DFT results

## Cs2Rb6K6Si4Te3F24 in I4mm, No. 107
DFT-r2SCAN results
bulk modulus B: 18 GPa

## Mg2Rh3In2 in R-3m, No. 166
DFT-r2SCAN results
bulk modulus B: 113 GPa

## Zr4Ga3Ge in Pmm2
DFT-r2SCAN results
bulk modulus B: 126 GPa

## SrRhZnSn2 in P4/nmm, No. 129
DFT-r2SCAN results
bulk modulus B: 72 GPa

## wulfenite (lead(II) molybdate)
HSEsol results
bulk modulus B: 78 GPa
experiment: bulk modulus 64 GPa (scheelite, 298 K, isothermal, K' fixed at 4, high-pressure X-ray diffraction)

## YRhSi2 in R-3m, No. 166
DFT-r2SCAN results
bulk modulus B: 132 GPa

## Y5Al2As in I4/mcm, No. 140
DFT-r2SCAN results
bulk modulus B: 57 GPa

## Cd2AsI in I-42d
DFT-r2SCAN results
bulk modulus B: 32 GPa

## Zr2Co5GaB2 in P4/mbm
DFT-r2SCAN results
bulk modulus B: 195 GPa

## VSn2TaO8 in Immm, No. 71
DFT-PBEsol results
bulk modulus B: 204 GPa

## MoPtAl2 in P4/mmm, No. 123
HISS results
bulk modulus B: 206 GPa

## ZrTiFe2 in P4/mmm, No. 123
DFT-PBEsol results
bulk modulus B: 188 GPa

## La2SbSe in P4/mmm
r²SCAN+rVV10 results
bulk modulus B: 65 GPa

## Sr2AgGe in P21/m, No. 11
DFT-r2SCAN results
bulk modulus B: 35 GPa

## NiIn4 in Im-3m
DFT-PBEsol results
bulk modulus B: 69 GPa

## Ag2IrF8 in C2/m, No. 12
r²SCAN+rVV10 results
bulk modulus B: 38 GPa

## Y3MnAu5 in R-3, No. 148
DFT-r2SCAN results
bulk modulus B: 99 GPa

## NbSb3O8 in Pc
DFT-r2SCAN results
bulk modulus B: 91 GPa

## C16H15 in P-1
r²SCAN+rVV10 results
bulk modulus B: 12 GPa

## Li9MnFe6(PO4)8 in Pm, No. 6
r²SCAN+U results
bulk modulus B: 93 GPa

## TaGaSn in P4/nmm
DFT-r2SCAN results
bulk modulus B: 125 GPa

## SrCa4(PO4)3F in P63
DFT-r2SCAN results
bulk modulus B: 93 GPa

## Sc2VC3 in Pbam, No. 55
DFT-r2SCAN results
bulk modulus B: 189 GPa

## Sr3(BO3)2 in R-3c
DFT-r2SCAN results
bulk modulus B: 79 GPa